DFT-LDA run on triclinic ZnAgCuBr4 in P1, No. 1, P1 ordering, 50% unlike pairs (remark: doubtful: it includes the strain energy of another functional's geometry) finished: ΔE vs. P222 order = 20.22 meV atom⁻¹